With PBEsol, we obtain for GeHfTi in No. 139 a volume of the unit cell of 206.4 Å³ and a number of formula units Z of 4.
Calculations on Ba6Pd24RhY6Zn8 in No. 221 with r2SCAN yield a cell volume V of 906.7 Å³, a number of formula units Z of 1 and a volume per atom of 20.15 Å³.
With r2SCAN+D4, we obtain for SSeZr in No. 156 a unit cell volume (Z = 1) of 73.89 Å³.
Calculations on Ca3GeO in Imma with PBEsol yield a volume of the conventional unit cell of 409.8 Å³ and a number of formula units Z of 4.